Calculated properties

CeF7Fr3 in Cm was studied in r2SCAN+U, where its number of electrons in occupied 5d states per Ce atom equals 1.2, its band center ε_5d − E_VBM of occupied Ce states equals -1.72 eV, its number of electrons in occupied 4f states per Ce atom equals 0.7, its band center ε_4f − E_VBM of occupied Ce states equals -0.74 eV, its number of electrons in occupied 2p states per F atom equals 5.6 and its band center ε_2p − E_VBM of occupied F states equals -0.83 eV.

TiS on α-Ga2O3(0001) was studied in r2SCAN with HSE06 band edges (remark: this method failed its lab check), where its electron barrier height equals 0.08 eV and its hole barrier height equals 4.54 eV.